DFT results

* CsNa2SbO4 (I-42m): SevenNet-0+D3(BJ) (machine-learned potential) lowest zone-center optical phonon frequency (negative if imaginary) 85.16 cm-1